r2SCAN meta-GGA gives rhombohedral Ti3MgLi2Sb2Te3 (No. 160) a magnetic moment of 0.00 μB/formula unit. GGA-PBEsol gives 2H-barium manganese trioxide (No. 194) (remark: not the ground state) a net moment of 2.99 μB/formula unit. HSEsol predicts that orthorhombic Co3MnLa2Ge4 (No. 21) (remark: another spin order may be lower) has a total magnetic moment of 9.68 μB per formula unit. r2SCAN meta-GGA gives triclinic SnMnSe4 (No. 2) (remark: another spin order may be lower) a total magnetic moment per formula unit of 2.96 Bohr magnetons. PBE+U predicts that tetragonal NiCoRb2F6 (No. 123) has a net moment per formula unit of 0.00 μB. r2SCAN+rVV10 predicts that trigonal BiNi2Mg (No. 143) (remark: the magnetic order is undecided) has a total magnetic moment of 0.69 μB per formula unit. PBE+U predicts that monoclinic Mn2SO4F2 (No. 15) has a magnetic moment per formula unit of 0.00 μB. r2SCAN+rVV10 gives orthorhombic CoTaSi (No. 62) a total spin moment of 0.00 μB per formula unit. r2SCAN+rVV10 gives cubic rubidium aluminate (No. 227) a magnetic moment of 0.00 μB per formula unit. HSE06 hybrid DFT predicts that monoclinic MoNa2Cl4F2 (No. 12) (remark: another spin order may be lower) has a net magnetic moment of 2.00 μB per formula unit. r2SCAN+rVV10 predicts that cubic SnLa3CsTe3 (No. 221) has a magnetic moment of 0.00 μB per formula unit. r2SCAN meta-GGA predicts that GaPO4 (P1) has a magnetic moment of 0.00 μB per formula unit. r2SCAN+U predicts that monoclinic MnTiP2O8 (No. 11) has a total magnetic moment per formula unit of 0.00 μB. rev-vdW-DF2 predicts that YHCl2 (P63/mmc) has a total magnetic moment of 0.00 μB/formula unit. r2SCAN meta-GGA predicts that Rb2PdCr9S16 (P-1) has a total magnetic moment of 0.00 μB per formula unit. r2SCAN meta-GGA predicts that orthorhombic AlZn2O2N (No. 36) has a net moment per formula unit of 0.00 μB. r2SCAN meta-GGA predicts that orthorhombic VBaSe2S (No. 38) has a total magnetic moment of 1.01 μB/formula unit. r2SCAN meta-GGA predicts that cubic SrBa2SeO6 (No. 225) has a total magnetic moment per formula unit of 0.00 Bohr magnetons. HSE06 hybrid DFT gives cubic NiTi4InSe8 (No. 216) (remark: another spin order may be lower) a magnetic moment per formula unit of 1.90 μB. r2SCAN meta-GGA predicts that rhombohedral CuCaOBr (No. 166) has a magnetic moment of 0.00 μB per formula unit. GGA-PBEsol predicts that tetragonal CrBaS2 (No. 129) (remark: other calculations of this phase find no net moment) has a magnetic moment per formula unit of 3.96 μB. r2SCAN meta-GGA gives tetragonal TaYGe (No. 129) a net moment of 0.67 μB/formula unit. GGA-PBE gives tetragonal scheelite sodium metaperiodate a magnetic moment of 0.00 μB/formula unit. PBEsol+SOC predicts that tetragonal Al4Co6NiCu (No. 139) (remark: another spin order may be lower) has a magnetic moment of 2.96 μB/formula unit.